Simulation summary

Li2SrSnTe4 (space group #121) by r2SCAN+rVV10 → unit cell volume (16 atoms) 506.1 Å³
LuAl (space group Pm-3m) by LDA → unit cell volume 40.40 Å³, number of formula units Z 1, volume per atom 20.20 Å³
In4Pd2GaAl (space group #187) by r²SCAN → cell volume 164.2 Å³, number of formula units Z 1, volume per atom 20.53 Å³
Sn3S2Se4 (space group Cm) by PBE+D3(BJ) → unit cell volume (18 atoms) 442.4 Å³, volume per atom 24.58 Å³
Cu2TlBSe4 (space group I-4) by Hartree-Fock (remark: doubtful: it relaxed to a cell whose proportions differ from the given one's by over 8%) → unit cell volume (Z = 2) 381.5 Å³, volume per atom 23.84 Å³
InN (indium(III) nitride) (space group #136) by r2SCAN+rVV10 → volume of the conventional unit cell (Z = 4) 129.9 Å³
AlVO3 (space group #161) by HSE06 → unit cell volume (hexagonal axes, 30 atoms) 278.4 Å³
Ag3CrTi3S8 (space group #166) by r²SCAN → unit cell volume (hexagonal axes, Z = 3) 837.9 Å³
SrCdB2O5 (space group #15) by r²SCAN → unit-cell volume 854.6 Å³, number of atoms in the cell 72, volume per atom 11.87 Å³
KTa7V2C9 (space group P4/mmm) by r²SCAN → conventional cell volume 228.6 Å³, number of formula units Z 1
NaGa3Si2N6 (space group #157) by r²SCAN → conventional cell volume 131.4 Å³, number of formula units Z 1
Ga13CN (space group #160) by PET-OMat-S (machine-learned potential) → cell volume (hexagonal axes) 912.5 Å³, number of formula units Z 3, volume per atom 20.28 Å³
LuSc3S4F4 (space group #107) by r2SCAN+SOC → cell volume V (24 atoms) 339.6 Å³
BaSrZrSnO6 (space group #47) by MACE-MPA-0 (machine-learned potential) → unit cell volume 146.7 Å³, number of atoms in the cell 10, volume per atom 14.67 Å³
CdHgS2 (space group Fdd2) by HSE06 → volume of the conventional unit cell 826.1 Å³, number of formula units Z 8
VSTe (space group #156) by rVV10 → cell volume V (6 atoms) 137.3 Å³
SrCa(O2)2 (space group #5) by r²SCAN → volume of the conventional unit cell 166.2 Å³, number of formula units Z 2
antiferroelectric orthorhombic sodium niobium oxide (space group #57) by r2SCANh → unit cell volume 470.8 Å³, number of formula units Z 8, volume per atom 11.77 Å³
PdAu2Zn3 (space group P4/mmm) by r²SCAN → volume of the conventional unit cell 90.48 Å³, number of atoms in the cell 6
Yb3InP (space group #123) by r²SCAN → unit cell volume 139.0 Å³, number of formula units Z 1, volume per atom 27.81 Å³
La5Y5Th5H4O20F6 (space group Cm) by HSE06 → cell volume 1298 Å³, number of formula units Z 2
TaWNb2 (space group F-43m) by SevenNet-l3i5 (machine-learned potential) → cell volume V (Z = 4) 283.9 Å³
Co8AgPd (space group C2/m) by EAM (force field) → unit cell volume (Z = 2) 245.4 Å³, volume per atom 12.27 Å³
epsilon-FeSi (space group P213) by BLYP → unit cell volume (8 atoms) 92.40 Å³
ordered Cd0.1Hg0.1Zn0.8S0.2Te0.8 (space group #8) by r²SCAN → cell volume 1118 Å³, number of atoms in the cell 40, volume per atom 27.96 Å³
CrCo (space group #187) by r²SCAN → unit cell volume 21.11 Å³, number of formula units Z 1
Li2CuAl (space group #216) by PBEsol → unit cell volume 214.2 Å³, number of atoms in the cell 16, volume per atom 13.39 Å³
PdIn2Sn2 (space group #100) by PBE → unit cell volume 244.6 Å³, number of atoms in the cell 10
CaPrAlO4 (space group #107) by r²SCAN → cell volume (14 atoms) 166.0 Å³
Ta3Nb3Ru2 (space group I4mm) by r2SCAN+SOC → cell volume (16 atoms) 269.5 Å³
La4Au6CuAgAl8 (space group #121) by GAM → unit-cell volume (Z = 2) 836.9 Å³
Ag4NiZn3 (space group #123) by r²SCAN → volume of the conventional unit cell (8 atoms) 120.1 Å³